* Au5Cu3 [I4mm, no. 107]: DFT (PBEsol) (remark: doubtful: two programs disagree under PBEsol) unit-cell volume (16 atoms) 239.8 Å³